Computed values

We ran GGA-PBE on BPt (R-3m) and found that its unit cell volume (hexagonal axes) is 141.6 Å³ and its number of formula units Z is 6.
When Ga<sub>6</sub>O<sub>18</sub>Sc<sub>5</sub>Y (P3) is calculated with MACE-MPA-0 (machine-learned potential), the conventional cell volume (Z = 1) is 344.5 Å³.